DFT results

With r²SCAN, we obtain for intermetallic SrMg (space group Cmcm) a strontium electric field gradient (Vzz) of -0.43 ×10²¹ V/m², an EFG asymmetry parameter η at the Sr site of 0.46, a Sr NQCC (absolute value) of 3.15 MHz, a maximum strontium nuclear quadrupole resonance (NQR) frequency of 0.516 MHz, a magnesium electric field gradient (Vzz) of 1.10 ×10²¹ V/m² and an EFG asymmetry parameter η at the Mg site of 0.51.